We ran B3LYP on hexagonal HoMnO3 (P63cm) (remark: 4f moments left out) and found that its net magnetic moment μ is 0.27 μB/atom.

We ran r2SCAN on SrZnGaSi5As2 (P3m1) and found that its net magnetic moment μ is 0.00 μB/atom.